First-principles data

At the DFT-r2SCAN level, Na4CuPu3S8 (R-3m) shows a net magnetization of 0.43 T and a spin polarization at the Fermi level of 100 %. According to r2SCAN+U, Ni2Fe3Sn(PO4)6 (R3) has a net magnetization of 0.50 T and a spin polarization at the Fermi level of 40 %. According to r2SCAN+rVV10, MnAuTe4 (No. 12) has a net magnetization of 0.26 T and a spin polarization at the Fermi level of 37 %. At the DFT-r2SCAN level, Ti5VCo6 (Immm) shows a net magnetization of 0.51 T and a spin polarization at the Fermi level of 68 %. According to DFT-r2SCAN, Sc3TaCo4 (No. 47) has a net magnetization of 0.22 T and a spin polarization at the Fermi level of 56 %. According to r2SCAN+rVV10, Cu2PuCl8 (No. 2) has a net magnetization of 0.086 T. At the DFT-r2SCAN level, NaAgZr2F11 (No. 2) shows a net magnetization of 0.052 T. According to r2SCAN+U, CuMn4O8 (No. 12) has a net magnetization of 1.00 T. At the DFT-r2SCAN level, Sc5AuSb2 (No. 55) shows a net magnetization of 0.096 T and a spin polarization at the Fermi level of 24 %. At the r2SCAN+U level, KMgMoF6 (No. 74) shows a net magnetization of 0.24 T. At the DFT-r2SCAN level, Ni5CuAl2 (No. 139) shows a net magnetization of 0.097 T and a spin polarization at the Fermi level of -51 %. According to r2SCAN+rVV10, Na3CeU3Se8 (No. 166) has a net magnetization of 0.25 T and a spin polarization at the Fermi level of 100 %. According to r2SCAN+U, Ce4Mn4O11 (No. 6) has a net magnetization of 0.19 T. According to r2SCAN+U, CsBa2PuO6 (No. 14) has a net magnetization of 0.059 T. At the DFT-r2SCAN level, Na2MgRhF8 (No. 65) shows a net magnetization of 0.074 T. According to DFT-r2SCAN, LaYAlGe (No. 38) has a net magnetization of 0.067 T and a spin polarization at the Fermi level of 19 %. At the DFT-r2SCAN level, W3Cr5 (No. 38) shows a net magnetization of 0.012 T and a spin polarization at the Fermi level of -1 %. According to DFT-r2SCAN, CrFe5Co6 (Immm) has a net magnetization of 2.34 T and a spin polarization at the Fermi level of 67 %. At the DFT-r2SCAN level, Prussian blue analogue CsMnCr(CN)6 shows a net magnetization of 0.074 T. At the DFT-r2SCAN level, Sr2MgReO6 (No. 87) shows a net magnetization of 0.095 T and a spin polarization at the Fermi level of 100 %. At the DFT-r2SCAN level, TiNi12Zn3 (No. 123) shows a net magnetization of 0.29 T and a spin polarization at the Fermi level of -65 %. According to DFT-r2SCAN, CrFe3Rh6 (No. 11) has a net magnetization of 0.86 T and a spin polarization at the Fermi level of -9 %. At the r2SCAN+U level, Cs2KCeCl6 (No. 225) shows a net magnetization of 0.031 T. At the r2SCAN+rVV10 level, MnCrTe3 (No. 148) shows a net magnetization of 0.64 T and a spin polarization at the Fermi level of 90 %. According to r2SCAN+rVV10, Tl4Y3NpSe8 (R-3m) has a net magnetization of 0.10 T. According to DFT-r2SCAN, Fe2Ni21B6 (Fm-3m) has a net magnetization of 0.47 T and a spin polarization at the Fermi level of -33 %. According to DFT-r2SCAN, Co4Ni2Pd3 (No. 12) has a net magnetization of 1.07 T and a spin polarization at the Fermi level of -68 %. According to DFT-r2SCAN, PuMg2As2 (P-3m1) has a net magnetization of 0.60 T and a spin polarization at the Fermi level of 94 %. According to r2SCAN+U, CaPuBr6 (No. 148) has a net magnetization of 0.17 T. According to r2SCAN+rVV10, LiUPuS4 (No. 74) has a net magnetization of 0.13 T. According to r2SCAN+U, LaCe2O4Br (No. 10) has a net magnetization of 0.15 T. According to DFT-r2SCAN, Sr2YbReO6 (No. 225) has a net magnetization of 0.084 T and a spin polarization at the Fermi level of 100 %.